Simulation summary

Q: What does DFT-PBE give for SnS (tin monosulfide) in Immm?
A: The unit cell volume (20 atoms) is 507.2 Å³.

Q: What does DFT-r2SCAN give for SrBe13 in Fm-3c?
A: The cell volume V is 1129 Å³ and the number of atoms in the cell is 112.

Task: estimate the DFT (LDA) result for AlB2-type titanium diboride.
Answer: cell volume (3 atoms) 24.65 Å³

Q: What does DFT-PBEsol give for Co4GeNi4Si3 in Pm?
A: The unit cell volume is 127.8 Å³ and the number of atoms in the cell is 12.

Task: estimate the rVV10 result for Se6Sn3TaTe2 in P2/m.
Answer: volume of the conventional unit cell 336.7 Å³ and number of formula units Z 1

Q: What does DFT-PBEsol give for LN-type zinc metatitanate?
A: The unit cell volume (hexagonal axes) is 306.3 Å³, the number of atoms in the cell is 30 and the volume per atom is 10.21 Å³.

Task: estimate the DFT-PBEsol result for Al4GaP5 in R3m.
Answer: unit cell volume (hexagonal axes) 612.0 Å³ and number of atoms in the cell 30

Task: estimate the r²SCAN+U result for MnP3O9 (manganese(III) metaphosphate) in Cc.
Answer: cell volume V (156 atoms) 1908 Å³ and volume per atom 12.23 Å³